Q: What does r²SCAN give for cubic Ca2AuSb (space group Fm-3m) (on the lattice of Sr2AuSb)?
A: The mean nearest-neighbor separation is 3.416 Å and the average distance from the Ca site to its 8 nearest neighbors is 3.416 Å.

Q: What does HSE06 give for rhombohedral Be3HgZn3Se7 (space group R3m) (on the lattice of Be3HgZn3S7)?
A: The mean nearest-neighbor separation is 2.213 Å and the average distance from the Se site to the atoms in its nearest-neighbour shell is 2.259 Å.

Task: estimate the r²SCAN result for orthorhombic perovskite yttrium indium oxide (+1.5% shear strain between [001] and [010]).
Answer: mean nearest-neighbor separation 2.164 Å, distance from oxygen to the closest atom in its first coordination shell 2.130 Å and longest O bond length in the first coordination shell 2.313 Å

Task: estimate the r²SCAN result for the tetragonal VMo2B2 (101) surface (space group P4/mbm) (8.2 Å film).
Answer: mean nearest-neighbor separation 2.094 Å, separation of the film's two opposite outermost atomic planes 7.460 Å and shortest interatomic distance d_min 1.775 Å

Q: What does r²SCAN give for the rhombohedral LaFe2Si (11-20) surface (space group R-3m) (8.1 Å film)?
A: The mean nearest-neighbor separation is 2.506 Å, the separation of the film's two opposite outermost atomic planes is 6.262 Å and the shortest interatomic distance d_min is 2.364 Å.

Task: estimate the r²SCAN result for the tetragonal Cu2GaAsSe4 (100) surface (space group I-42m) (14.2 Å film).
Answer: mean nearest-neighbor separation 2.402 Å, separation of the film's two opposite outermost atomic planes 13.95 Å and shortest interatomic distance d_min 2.322 Å

Q: What does r²SCAN give for orthorhombic Zr4Ti2BSb2 (space group Amm2) (+2% biaxial strain in the (100) plane, other dimensions held)?
A: The mean nearest-neighbor separation is 2.714 Å, the distance from zirconium to the closest atom in its first coordination shell is 2.579 Å and the longest Zr bond length in the first coordination shell is 3.131 Å.

Task: estimate the HSE06 result for trigonal LiAcFeH6 (space group P3m1) (-1.5% uniaxial strain along [0001], other dimensions held).
Answer: mean nearest-neighbor separation 1.744 Å, distance from lithium to the closest atom in its first coordination shell 1.972 Å and longest Li bond length in the first coordination shell 1.972 Å

Q: What does r²SCAN give for tetragonal Cd5Al3 (space group P4/mmm) (on the lattice of Ag5Al3)?
A: The mean nearest-neighbor separation is 2.767 Å and the average distance from the Cd site to the atoms in its nearest-neighbour shell is 2.953 Å.

Task: estimate the HSE06+D3 result for a sheet of Sc2CF2 (space group R-3m) (2 layers).
Answer: mean nearest-neighbor separation 2.212 Å, z_max − z_min of the atomic positions 12.01 Å and average layer spacing d_avg 7.224 Å

Task: estimate the r²SCAN result for rhombohedral magnesium titanate (space group R32) (on the lattice of MgHfO3).
Answer: mean nearest-neighbor separation 2.030 Å and average distance from the Ti site to its 6 nearest neighbors 2.074 Å

Q: What does r²SCAN give for tetragonal NbPt5Pd2 (space group I4/mmm) (on the lattice of NbPt5Cu2)?
A: The mean nearest-neighbor separation is 2.694 Å and the average distance from the Pd site to its 12 nearest neighbors is 2.758 Å.